We ran r²SCAN on BaCrHfO6 (space group Pc) and found that its conventional cell volume (Z = 8) is 1010 Å³.
We ran r²SCAN+rVV10 on RaAsS3 (space group P2_1/c, #14) and found that its unit cell volume is 567.4 Å³ and its number of atoms in the cell is 20.
We ran CHGNet 0.3.0 (machine-learned potential) on BaCaVO4 (space group I4mm) and found that its volume of the conventional unit cell (14 atoms) is 200.9 Å³.
When PbGaGeH (space group P3m1) is calculated with MACE-MPA-0 (machine-learned potential) (remark: doubtful: it relaxed to a cell whose proportions differ from the given one's by over 8%), the unit cell volume is 80.95 Å³ and the number of formula units Z is 1.
We ran r²SCAN+D3(BJ) on LaMgGa (space group P6_3/mmc, #194) and found that its volume of the conventional unit cell is 152.8 Å³, its number of formula units Z is 2 and its volume per atom is 25.47 Å³.
We ran r²SCAN+rVV10 on CsNiTaTeSe2 (space group Cmcm) and found that its unit cell volume is 633.8 Å³, its number of atoms in the cell is 24 and its volume per atom is 26.41 Å³.
When Ba2TiReO6 (space group P4/mmm, #123) is calculated with r²SCAN, the unit cell volume (Z = 1) is 129.3 Å³.
We ran SevenNet-l3i5 (machine-learned potential) on Al2Si2O7 (space group C2/m, #12) and found that its conventional cell volume is 220.9 Å³, its number of atoms in the cell is 22 and its volume per atom is 10.04 Å³.
We ran PET-OMat-S+D3(BJ) (machine-learned potential) on Y2ScInN4 (space group Cmme, #67) and found that its unit cell volume is 423.8 Å³ and its number of formula units Z is 4.
We ran HSEsol on WMoO4 (space group P2_1, #4) and found that its unit cell volume is 128.5 Å³ and its number of formula units Z is 2.
We ran PBEsol on GaB3As2Sb2 (space group P3m1, #156) and found that its cell volume (8 atoms) is 143.5 Å³.
When Ba2NBr (space group R-3m, #166) is calculated with PBE, the unit cell volume (hexagonal axes, Z = 3) is 357.4 Å³ and the volume per atom is 29.78 Å³.
When MgSnO2 (space group Imma, #74) is calculated with r²SCAN+D3(BJ), the unit cell volume (16 atoms) is 260.6 Å³.
We ran r²SCAN on W16Mo15Ru (space group Immm, #71) and found that its cell volume (64 atoms) is 1006 Å³.
We ran BEEF-vdW on Mo2RuNi (space group P4/mmm) and found that its unit cell volume is 56.33 Å³ and its number of formula units Z is 1.
When Cs2AuAsF6 (space group Fm-3m) is calculated with PET-MAD-S 1.6 (machine-learned potential), the conventional cell volume is 747.2 Å³ and the number of formula units Z is 4.
We ran r²SCAN on Sr2ZrTiN4 (space group P4/nmm, #129) and found that its conventional cell volume is 251.5 Å³ and its number of atoms in the cell is 16.
When ZrGeO4 (space group I4_1/amd, #141) is calculated with r²SCAN, the cell volume is 283.5 Å³, the number of formula units Z is 4 and the volume per atom is 11.81 Å³.
When InGa3As2Sb2 (space group Pmm2, #25) is calculated with LDA, the unit cell volume (8 atoms) is 212.6 Å³.
We ran PBEsol on Y6Fe3Cu (space group P-3) and found that its cell volume is 215.1 Å³, its number of atoms in the cell is 10 and its volume per atom is 21.51 Å³.
We ran r²SCAN+SOC on LaRhIn4Si2 (space group P4/mmm, #123) and found that its conventional cell volume is 177.5 Å³ and its number of atoms in the cell is 8.
When Cu (space group Fm-3m) is calculated with PBEsol, the conventional cell volume is 44.84 Å³ and the number of atoms in the cell is 4.
We ran PET-OMat-S (machine-learned potential) on SiGe (space group Cm, #8) and found that its cell volume V is 263.4 Å³, its number of formula units Z is 6 and its volume per atom is 21.95 Å³.
We ran PET-OMat-S (machine-learned potential) on MgCdSe2 (space group Pmn2_1, #31) and found that its volume of the unit cell is 227.0 Å³ and its number of formula units Z is 2.
When Sc2Ni2Sn (space group P4/mbm, #127) is calculated with PBE, the unit cell volume is 171.9 Å³ and the number of atoms in the cell is 10.
We ran r²SCAN+U on Li3CoCr3O8 (space group R-3m) and found that its unit-cell volume (hexagonal axes, 45 atoms) is 413.1 Å³ and its volume per atom is 9.180 Å³.
We ran PET-OMat-S (machine-learned potential) on La2Rh2Sb (space group Immm, #71) and found that its unit cell volume (Z = 2) is 235.8 Å³ and its volume per atom is 23.58 Å³.
When In2Ga2PSb3 (space group P3m1, #156) is calculated with r²SCAN, the unit cell volume is 238.3 Å³ and the number of formula units Z is 1.
When Zr2PdSi2 (space group Immm) is calculated with LDA, the cell volume is 163.0 Å³, the number of formula units Z is 2 and the volume per atom is 16.30 Å³.
We ran PET-OMat-S (machine-learned potential) on CuCPS (space group Pm, #6) and found that its conventional cell volume (8 atoms) is 156.3 Å³.
We ran PET-OMat-S (machine-learned potential) on Cu6CTe (space group P-6m2, #187) and found that its volume of the conventional unit cell (8 atoms) is 114.9 Å³.
When tetragonal YOCl (space group P4/nmm) is calculated with MACE-MPA-0 (machine-learned potential), the cell volume V (Z = 2) is 101.3 Å³ and the volume per atom is 16.88 Å³.